crystal, space group, functional, result
Mg4Rb2KCsSb4, "I4mm, No. 107", DFT-LDA, cell volume 765.6 Å³; number of formula units Z 2
fluorite-type Sn2Pt, -, DFT (PBEsol), cell volume (Z = 4) 269.3 Å³
Cu4AuZr, "F-43m, No. 216", DFT (r2SCAN), cell volume 331.8 Å³; number of formula units Z 4
SnFeLa3, "P4mm, No. 99", r2SCAN+rVV10, cell volume (5 atoms) 141.6 Å³; volume per atom 28.32 Å³